Computed values

Formula; Space group; Method; Ratio of the lowest phonon gap's upper edge to its lower (1 if there is no gap) by a learned potential; Zero-point energy by a learned potential [meV per atom]; Vibrational entropy at 298 K by a learned potential [J/(mol K)]
Li4Co5O10; C2/m; PET-OMat, harmonic, on a structure that the potential relaxed and DFT didn't; 1; 74.3; 277